Compound & Symmetry & Method & Remark & Result \\
\hline
CaMg$_2$P$_2$O$_8$ & P$\bar{3}$, trigonal & MACE-MPA-0 (machine-learned potential) & - & cell volume V (13 atoms) 179.9 Å³ \\
Mg$_2$Al$_2$Se$_4$S & P$\bar{3}$m1, trigonal & r2SCAN & - & conventional cell volume (9 atoms) 207.3 Å³; volume per atom 23.03 Å³ \\
HfAuGa & F$\bar{4}$3m, cubic & r2SCAN & - & volume of the conventional unit cell (Z = 4) 240.1 Å³ \\
PbTiO$_3$ & P4$_1$22, tetragonal & HSE06 & - & unit cell volume 248.2 Å³; number of formula units Z 4 \\
Au$_3$AgIn$_3$Sb$_2$ & I$\bar{4}$m2, tetragonal & PET-OMAD-S (machine-learned potential) & - & cell volume 421.5 Å³; number of atoms in the cell 18 \\
tetragonal BaTiO3 & P4mm & PET-OMat-S (machine-learned potential) & - & volume of the unit cell 67.58 Å³; number of atoms in the cell 5; volume per atom 13.52 Å³ \\
HfZrAu$_2$ & P4mm, tetragonal & PET-OMAD-S (machine-learned potential) & - & cell volume 76.27 Å³; number of formula units Z 1 \\
Nb$_2$PS$_{10}$ & P2$_1$2$_1$2, orthorhombic & r2SCAN+D4 & - & cell volume V (52 atoms) 1313 Å³ \\
WTeSe & C2/m & rev-vdW-DF2 & - & unit cell volume (12 atoms) 285.4 Å³; volume per atom 23.78 Å³ \\
CaCuN & P4$_2$/mmc, tetragonal & MACE-MPA-0 (machine-learned potential) & - & unit cell volume 92.56 Å³; number of formula units Z 2 \\
CdZn$_2$S$_3$ & Cc, monoclinic & r2SCAN & - & volume of the unit cell (24 atoms) 511.9 Å³ \\
La4P3F & Cmmm & r2SCAN+rVV10 & - & unit-cell volume (16 atoms) 407.8 Å³; volume per atom 25.49 Å³ \\
PbGa2ZrO6 & R32 & PBEsol & - & volume of the conventional unit cell (hexagonal axes, Z = 3) 337.9 Å³; volume per atom 11.26 Å³ \\
Zn$_4$STe$_3$ & P3m1, trigonal & PBEsol+U & - & unit cell volume 203.0 Å³; number of formula units Z 1 \\
monoclinic LaNbO$_4$ & - & PBEsol & - & unit-cell volume 325.9 Å³; number of atoms in the cell 24 \\
LuCBr & C2/m, monoclinic & r2SCAN+rVV10 & - & cell volume V (Z = 4) 240.1 Å³ \\
ScNbOSe3 & P-1 & r2SCAN+rVV10 & - & unit cell volume (Z = 4) 491.3 Å³ \\
t-HfO$_2$ & - & r2SCAN & - & conventional cell volume 66.12 Å³; number of formula units Z 2 \\
Si$_2$CGe & Fmm2, orthorhombic & r2SCAN & - & conventional cell volume (Z = 4) 261.7 Å³ \\
MgAg$_2$SiTe$_4$ & Ama2, orthorhombic & SevenNet-0 (machine-learned potential) & doubtful: it relaxed to a cell whose proportions differ from the given one's by over 8% & unit cell volume (32 atoms) 1044 Å³ \\
Ti$_{10}$Hg$_2$PbB$_{16}$ & P3m1, trigonal & r2SCAN & - & conventional cell volume 306.0 Å³; number of formula units Z 1 \\
TiVCN & R3m, rhombohedral & PBEsol & - & conventional cell volume (hexagonal axes) 108.9 Å³; number of formula units Z 3 \\
Zr$_3$MoAl$_2$N$_2$ & P3m1, trigonal & PBEsol & - & cell volume V (8 atoms) 121.9 Å³ \\
SrO$_2$ & I4/mmm, tetragonal & PBEsol & - & unit cell volume 81.68 Å³; number of formula units Z 2; volume per atom 13.61 Å³ \\
permanganate of potash & Pnma & r2SCAN+U & - & unit cell volume (24 atoms) 375.4 Å³ \\
TaWSn$_2$S$_8$ & Pmm2, orthorhombic & r2SCAN+rVV10 & - & conventional cell volume (Z = 1) 256.5 Å³ \\
PtGe & P6$_3$/mmc, hexagonal & PET-OMAD-S (machine-learned potential) & - & conventional cell volume (Z = 2) 67.65 Å³ \\
Cr$_5$Rh$_6$Si & Immm, orthorhombic & r2SCAN & - & unit cell volume 321.8 Å³; number of formula units Z 2 \\
GaAl$_2$As$_3$ & I$\bar{4}$m2, tetragonal & PET-OMat-S (machine-learned potential) & - & cell volume 283.6 Å³; number of atoms in the cell 12 \\
LuCd$_2$InS$_4$ & P$\bar{3}$m1, trigonal & HSE06 & - & volume of the unit cell 203.0 Å³; number of formula units Z 1 \\
C12H12N2Te2 & P-1 & r2SCAN+D3(BJ) & - & unit cell volume (Z = 1) 315.1 Å³; volume per atom 11.25 Å³ \\
β-CsPbI$_3$ & - & PBEsol & - & volume of the conventional unit cell 471.4 Å³; number of formula units Z 2 \\